Calculated properties

- TaNa2KO4 [I-42m]: r2SCAN splitting of the top two valence bands 0.00 eV
- RuAlSr4O8(0 1 0) surface [Cmmm], top layer 2 O, then 2 Sr, from the bulk band edges: r2SCAN valence band maximum below the vacuum level 3.6 eV
- HP-bismuth oxide [P31c], electrons as charge carriers: HSE06 with spin–orbit coupling thermoelectric power (TEP) at 900 K with doping of 1e+18 per cubic centimetre -519 μV/K, thermoelectric power (TEP) at 900 K with doping of 1e+19 per cubic centimetre -324 μV/K, thermoelectric power (TEP) at 900 K with doping of 1e+20 per cubic centimetre -156 μV/K, thermoelectric power (TEP) at 900 K with doping of 1e+21 per cubic centimetre -84 μV/K
- Ca2Pd5Zn4 [Fmmm]: r2SCAN shear modulus μ 32.0 GPa, Young's modulus 85.6 GPa, Poisson ratio (ν) 0.34, crystallographic density D_x 7.09 g/cm3, bulk modulus (K) 86.5 GPa, Ranganathan–Ostoja-Starzewski anisotropy index 0.26
- AlCd2CuS4 [I-4]: DD-RSH-CAM with spin-orbit coupling computed VBM–CBM gap 3.0 eV
- Al3Cu2La [P6/mmm]: AM05 (remark: without LO-TO splitting) top zone-centre optical mode 438 1/cm
- orthorhombic yttrium orthoferrite(1 2 1) surface: r2SCAN+U valence band maximum below the vacuum level 6.0 eV
- ScSb3Te6 [R-3m]: r2SCAN+rVV10 bulk/shear modulus ratio 1.58, longitudinal sound velocity 3.03 km s⁻¹, shear wave velocity 1.77 km s⁻¹, average elastic wave velocity v_m 1.97 km s⁻¹, Debye temperature 184 K, amorphous limit of the lattice thermal conductivity 0.36 W m⁻¹ K⁻¹
- Na2MnNp2S6 [C2/m]: r2SCAN average Bader volume of Na 9.6 Å³, average Bader volume of Mn 12.4 Å³, average Bader volume of Np 18.9 Å³, average Bader volume of S 32.3 Å³
- Co4VO10P [C2]: r2SCAN+U crystallographic density D_x 4.38 g/cm3, formation energy with respect to competing phases 52 meV atom⁻¹
- RaSiO3 [P212121]: r2SCAN average Bader volume of Ra 29.5 Å³, average Bader volume of Si 2.8 Å³, average Bader volume of O 17.6 Å³
- InTi2Zr2 [I4/mmm]: r2SCAN 450 nm reflectance 51 %, 550 nm reflectance 57 %, 633 nm reflectance 55 %, 650 nm reflectance 56 %
- LaCo4Cu [P-6m2]: r2SCAN volume-normalised absorption cross-section of a small spherical particle in water over 400–700 nm 17 μm²/μm³, volume-normalised absorption cross-section of a small spherical particle in water over 700–1350 nm 4.5 μm²/μm³
- AlMgC [R-3m]: r2SCAN+rVV10 N_3p(E_F) of Al in states/(eV·Al atom) 0.025, N_2p(E_F) of C in states/(eV·C atom) 0.018
- Ga2InAg3Pd3Pt3 [Cmm2]: PET-MAD-S 1.6 (machine-learned potential) K_0 134 GPa
- SnCoMn2 [F-43m], -1% biaxial strain in the (111) plane: AM05 density of states N(E) averaged over approximately E_F ± 0.2 eV 1.335 states/eV per atom, mean Fermi velocity ⟨v_F⟩ 2.108 10⁵ m/s
- FeMoV [P4/nmm], on the lattice of VCrFe: LDA computed VBM–CBM gap 0.0 eV
- Na3Am2B3O9 [Amm2]: r2SCAN Am 6d electron count per atom (filled states) 1.1, centre of gravity of the occupied Am 6d states with respect to the top of the valence band -5.05 eV, Am 5f electron count per atom (filled states) 6.2, centre of gravity of the occupied Am 5f states with respect to the top of the valence band -0.76 eV, B 2p electron count per atom (filled states) 1.1, centre of gravity of the occupied B 2p states with respect to the top of the valence band -6.16 eV
- DyGdLi2F8 [I-4]: r2SCAN shifted to the HSE06 gap n_o(589 nm) 1.46, real part of the refractive index for E ∥ c at 589 nm 1.48
- Pd4PtZn5 [P4/mmm]: r2SCAN shear modulus μ 64.4 GPa, Young's modulus 171 GPa, Poisson ratio (ν) 0.33, crystallographic density D_x 11.3 g/cm3, bulk modulus (K) 168 GPa, Ranganathan–Ostoja-Starzewski anisotropy index 0.86
- ZnTc16Zr4Sc3 [P3m1], spin-orbit: if heavy: r2SCAN logarithmic average phonon frequency ω_log 15.0 meV, London magnetic penetration depth of the defect-free crystal (r2SCAN plus any SOC correction) 95 nm, clean-limit coherence length (r2SCAN, with any SOC correction) 7 nm, r2SCAN pairing gap variation over the Fermi surface, with spin-orbit correction if any 25 %, r2SCAN λ⟨ω²⟩ with spin-orbit correction where applied 419 meV²
- Rh3PtGa2 [P-3m1]: PET-OMat-S (machine-learned potential) elastic constant C44 54.86 GPa, Poisson's ratio (Hill) 0.411, longitudinal acoustic velocity (polycrystalline average) 4.434 km s⁻¹, polycrystalline shear wave velocity 1.726 km s⁻¹, Debye temperature Θ_D from the average sound velocity 238.9 K
- Cd2BiAg3O6 [C2/m], neutral Bi-site vacancy, Bi-rich: r2SCAN E_f (unrelaxed) 10.45 eV
- WRb2Br6(2 0 -1) surface [C2/m], top layer RbBr3, then W, from the bulk band edges: HSE06 valence band maximum below the vacuum level 5.7 eV